| crystal | space group | system | method | result |
|---|---|---|---|---|
| Ba6B41O13 | C2 | - | r2SCAN meta-GGA | formation energy from the elements -1.3 eV per atom |
| Ba2GeSi | P21/m | - | r2SCAN meta-GGA | ρλ product along the least favorable axis 168 ×10⁻¹⁶ Ω m² |
| AgSbSe2F6(100) surface | C2/c | terminated by AgF2 over F, from the bulk band edges | HSE06 hybrid DFT | E_vac − E_CBM 5.7 eV |
| PdTaF6 | I4/mmm | - | HSE06 hybrid DFT | calculated smallest valence-to-conduction band separation at the same k-point 3.16 eV |